At the r²SCAN+rVV10 level, C12H16N4NiO4S [C2/c] shows a volume of the conventional unit cell (152 atoms) of 1418 Å³ and a volume per atom of 9.330 Å³.
At the r²SCAN+U level, LiNi₅CoO₈ [Immm, No. 71] shows a volume of the conventional unit cell of 275.7 Å³ and a number of formula units Z of 2.